Crystal  Space group  Method  Result
SbP  Cmc2$_{1}$, No. 36  r²SCAN+D4  volume of the conventional unit cell (8 atoms) 202.9 Å³; volume per atom 25.36 Å³
MnMgTe$_{2}$  I$\bar{4}$2d, No. 122  PBE  unit cell volume (Z = 4) 522.6 Å³; volume per atom 32.66 Å³
SnSe$_{2}$  Fd$\bar{3}$m, No. 227  PBE+D3(BJ)  cell volume V 1296 Å³; number of atoms in the cell 48; volume per atom 26.99 Å³
MoLa$_{2}$N$_{3}$  Immm, No. 71  r2SCAN  cell volume V 190.1 Å³; number of atoms in the cell 12; volume per atom 15.84 Å³
BiLiF$_{4}$  Pmmn, No. 59  HSE06  unit cell volume 161.3 Å³; number of formula units Z 2
CuS  Fm$\bar{3}$m, No. 225  PBEsol  conventional cell volume (8 atoms) 110.6 Å³
Ga$_{4}$Mg$_{3}$Se$_{6}$S$_{3}$  P$\bar{3}$m1, No. 164  r²SCAN+rVV10  unit cell volume 358.7 Å³; number of formula units Z 1
InAu$_{3}$Ag$_{2}$  C2, No. 5  PBEsol  volume of the unit cell (12 atoms) 209.5 Å³
NiRuAs4  P2/m  r2SCAN  cell volume V (6 atoms) 99.84 Å³; volume per atom 16.64 Å³
Ir$_{2}$Ni$_{8}$Ge  C2/m, No. 12  r2SCAN  cell volume V 252.3 Å³; number of formula units Z 2
Mn$_{3}$CsO$_{6}$  Cm, No. 8  r²SCAN+U  volume of the conventional unit cell 313.6 Å³; number of formula units Z 2
Rh$_{2}$Mo  P6$_{3}$/mmc, No. 194  SevenNet-0 (machine-learned potential)  cell volume (Z = 2) 89.15 Å³
Zn$_{3}$Hg$_{3}$Se$_{4}$S$_{2}$  I$\bar{4}$2d, No. 122  r2SCAN  unit cell volume (Z = 4) 1185 Å³
Ti6In2O  P4/mmm  PBEsol  unit cell volume (9 atoms) 140.7 Å³
CdZnGa4O8  F-43m  SCAN  unit cell volume 610.5 Å³; number of formula units Z 4; volume per atom 10.90 Å³
CsCuHgS2  Cm  r2SCAN  cell volume (Z = 2) 260.0 Å³